DFT results

r²SCAN gives Sr₂La₆Cu₃IrO₁₆ in C2/m, #12 a molecular-field ordering temperature of 379 K.